Computed values

r2SCAN + SOC run on In₂Sr (P6₃/mmc), p-type carriers (remark: The undoped crystal's own electrons and holes change the coefficient by 10 μV/K or more up to 10²⁰ per cm³ at 300 K, up to 10²⁰ at 600 K and up to 10²⁰ at 900 K, and the second set's often at heavier doping and lower temperature too. Those values, of which some even have their sign reversed, hang on the overlap, and on giving electrons and holes the same relaxation time. r2SCAN can close a real gap. HSE06 gives these bands no gap) finished: peak thermoelectric power factor per relaxation time at room temperature = 1.9 ×10¹⁰ W/(m K² s), peak thermoelectric power factor per relaxation time at 600 K = 7.0 ×10¹⁰ W/(m K² s), peak thermoelectric power factor per relaxation time at 900 K = 12 ×10¹⁰ W/(m K² s)